| crystal | symmetry | functional | result |
|---|---|---|---|
| Zr5Si2As | I4/mcm | DFT (r2SCAN) | Zr 4d electron count per atom (filled states) 3.2; occupied Zr 4d band center relative to the Fermi level -1.68 eV; Si 3p electron count per atom (filled states) 2.9; occupied Si 3p band center relative to the Fermi level -2.94 eV; As 4s electron count per atom (filled states) 1.5; occupied As 4s band center relative to the Fermi level -11.55 eV |
| InZn2Au2 | P4/mbm | DFT (r2SCAN) | In 5p electron count per atom (filled states) 2.4; occupied In 5p band center relative to the Fermi level -4.03 eV |
| CrCoMg14O16 | P4/mmm | r2SCAN+U | Co 3d electron count per atom (filled states) 7.6; occupied Co 3d band center relative to the Fermi level -2.86 eV; Cr 3d electron count per atom (filled states) 4.3; occupied Cr 3d band center relative to the Fermi level -4.28 eV; O 2p electron count per atom (filled states) 5.5; occupied O 2p band center relative to the Fermi level -5.85 eV |
| InAu2Te3 | Cc | r2SCAN+rVV10 | Au 5d electron count per atom (filled states) 9.7; occupied Au 5d band center relative to the Fermi level -4.13 eV; In 5s electron count per atom (filled states) 1.2; occupied In 5s band center relative to the Fermi level -6.06 eV; In 5p electron count per atom (filled states) 1.7; Te 5s electron count per atom (filled states) 1.8 |
| Lu2EuF8 | C2/m | DFT (r2SCAN) | Eu 5d electron count per atom (filled states) 0.6; europium 5d band centre (filled states only, valence band top at zero) -8.42 eV; Eu 4f electron count per atom (filled states) 7.0; europium 4f band centre (filled states only, valence band top at zero) -0.04 eV; Lu 5d electron count per atom (filled states) 0.9; lutetium 5d band centre (filled states only, valence band top at zero) -8.77 eV |
| Tb2Pt9Ge3 | C2/c | DFT (r2SCAN) | Tb 5d electron count per atom (filled states) 2.1; occupied Tb 5d band center relative to the Fermi level -3.62 eV; Pt 5d electron count per atom (filled states) 9.0; occupied Pt 5d band center relative to the Fermi level -3.65 eV; Ge 4s electron count per atom (filled states) 1.4; occupied Ge 4s band center relative to the Fermi level -10.01 eV |
| C12H15N5O3 | P-1 | r2SCAN+rVV10 | N 2p electron count per atom (filled states) 3.4; nitrogen 2p band centre (filled states only, valence band top at zero) -4.76 eV |
| tantalum(IV) sulfide | R-3m | r2SCAN+rVV10 | Ta 5d electron count per atom (filled states) 3.8; S 3p electron count per atom (filled states) 4.4; occupied S 3p band center relative to the Fermi level -4.13 eV |
| CuYSb2 | P4/nmm | DFT (r2SCAN) | Sb 5p electron count per atom (filled states) 3.7; occupied Sb 5p band center relative to the Fermi level -3.23 eV |
| CaSiSe3 | P21/c | r2SCAN+rVV10 | Si 3p electron count per atom (filled states) 2.3; Se 4p electron count per atom (filled states) 4.8; selenium 4p band centre (filled states only, valence band top at zero) -2.22 eV |
| Na3Sr2YbBi3 | Amm2 | r2SCAN+rVV10 | Yb 5d electron count per atom (filled states) 1.4; Yb 4f electron count per atom (filled states) 13.9; Bi 6s electron count per atom (filled states) 1.7; occupied Bi 6s band center relative to the Fermi level -11.04 eV; Bi 6p electron count per atom (filled states) 4.6 |
| Au2Cs2P2S6 | C2/m | r2SCAN+rVV10 | Cs 5p electron count per atom (filled states) 6.0; cesium 5p band centre (filled states only, valence band top at zero) -7.29 eV; Au 5d electron count per atom (filled states) 9.6; gold 5d band centre (filled states only, valence band top at zero) -2.89 eV; P 3p electron count per atom (filled states) 2.9; S 3p electron count per atom (filled states) 4.6 |